Task: estimate the r2SCAN meta-GGA result for Ag2GeSiS4 [Pmn21, orthorhombic].
Answer: electron occupation of the 4d subshell per silver atom 9.8, centroid of the occupied Ag 4d PDOS (E_VBM = 0) -3.01 eV, electron occupation of the 4s subshell per germanium atom 1.8, centroid of the occupied Ge 4s PDOS (E_VBM = 0) -6.61 eV, electron occupation of the 4p subshell per germanium atom 1.9 and electron occupation of the 3p subshell per silicon atom 2.2

Task: estimate the r2SCAN meta-GGA result for Sc3Pt4Al4 [Immm, orthorhombic].
Answer: electron occupation of the 3d subshell per scandium atom 1.7, barycentre of the filled part of the Sc 3d band referenced to the Fermi energy -2.32 eV, electron occupation of the 5d subshell per platinum atom 9.1, barycentre of the filled part of the Pt 5d band referenced to the Fermi energy -3.96 eV, electron occupation of the 3p subshell per aluminum atom 2.3 and barycentre of the filled part of the Al 3p band referenced to the Fermi energy -3.60 eV

Q: What does r2SCAN+U+rVV10 give for Ni(NH3)2C2O4 [C2/c, monoclinic]?
A: The electron occupation of the 2p subshell per nitrogen atom is 4.4, the centroid of the occupied N 2p PDOS (E_VBM = 0) is -5.20 eV, the electron occupation of the 1s subshell per hydrogen atom is 0.4 and the centroid of the occupied H 1s PDOS (E_VBM = 0) is -6.53 eV.

Task: estimate the r2SCAN+U result for K2Mn(SO4)F3 [Pbcn, orthorhombic].
Answer: electron occupation of the 2p subshell per oxygen atom 4.9, centroid of the occupied O 2p PDOS (E_VBM = 0) -3.37 eV, electron occupation of the 2p subshell per fluorine atom 5.7 and centroid of the occupied F 2p PDOS (E_VBM = 0) -3.63 eV